Computed values

1. NaAgGa2O4 (I-4): ensemble Monte Carlo (on r2SCAN's valleys corrected by HSE06) (remark: still rising where the simulation ends) peak electron drift velocity 2.40 10⁷ cm/s
2. BaCd2O3 (No. 44), bands: hse06, direction: fastest, kelvin: 300, field: 300, length: 50, mass: 0.29: ensemble Monte Carlo (on r2SCAN's valleys corrected by HSE06, with an input set by hand) (remark: with an input chosen by hand) peak electron drift velocity 1.70 10⁷ cm/s, E-field to attain 90% of max. electron velocity 270 kV/cm, electron drift velocity at 300 kV/cm 1.63 10⁷ cm/s, average electron energy at 300 kV/cm 0.262 eV, transient electron drift velocity averaged over the initial 50 nm at 300 kV/cm 1.59 10⁷ cm/s, electron mobility parallel to the electric field (Monte Carlo) 100 cm²/(V s)